First-principles data

r2SCAN+U predicts that Sr2ScCrO6 (#12) has an electron density-of-states effective mass of 1.6 m_0, a NC (300 K) of 4.9e+19 cm^-3, a ΔE to next CB (same spin) of 0.01 eV, an E_CBM(opposite spin) − E_CBM of 1.02 eV, a hole mass of 2.6 m_0 and a hole DOS effective mass of 3.0 m_0.

r2SCAN gives Sc3TiSn2C2 (#156) an interband part of Im ε(ω) at a photon energy of 0.5 eV of 44, an interband part of Im ε(ω) at a photon energy of 0.75 eV of 24, an interband part of Im ε(ω) at a photon energy of 1 eV of 21, an interband part of Im ε(ω) at a photon energy of 1.25 eV of 19, an interband part of Im ε(ω) at a photon energy of 1.5 eV of 22 and an interband part of Im ε(ω) at a photon energy of 2 eV of 17.

PBEsol gives ScCoGe (Pnma) a G-modulus of 73 GPa and an elastic modulus of 188 GPa.

r2SCAN gives Rb6AlSb3 (#11) (remark: The slope is steeper than 3 meV/K, far beyond any that we have tested, so it's doubtful; By 300 K the gap moves by over half of itself, which is too much for a theory of second order) an RMS displacement per Cartesian direction of Al atoms at 0 K of 5.8 pm, an RMS displacement per Cartesian direction of Al atoms at 300 K of 13.5 pm, an RMS displacement per Cartesian direction of Rb atoms at 0 K of 5.9 pm, an RMS displacement per Cartesian direction of Rb atoms at 300 K of 18.3 pm, an RMS displacement per Cartesian direction of Sb atoms at 0 K of 4.8 pm and an RMS displacement per Cartesian direction of Sb atoms at 300 K of 15.2 pm.

r2SCAN gives Sc6SiTe3Se2 (#12) an interband part of Im ε(ω) at a photon energy of 0.5 eV of 17, an interband part of Im ε(ω) at a photon energy of 0.75 eV of 15, an interband part of Im ε(ω) at a photon energy of 1 eV of 6.5, an interband part of Im ε(ω) at a photon energy of 1.25 eV of 11, an interband part of Im ε(ω) at a photon energy of 1.5 eV of 10 and an interband part of Im ε(ω) at a photon energy of 2 eV of 7.4.

HSE06+SOC predicts that Sn2Sb2Te4S (#164) has an undoped c-axis Seebeck coefficient at 300 K of 120 uV/K and an undoped c-axis Seebeck coefficient at 600 K of 161 uV/K.

r2SCAN predicts that Ti2AuC MAX phase has a calculated energy band gap of 0.0 eV.

r2SCAN gives ordered Ba0.25Sr0.75O (#65) (evaluated at temperature T = 300 K) an a-axis lattice thermal conductivity of 4.1 W/(m·K), a lattice thermal conductivity along [010] of 3.9 W/(m·K) and a lattice part of the thermal conductivity along c of 4.7 W/(m·K).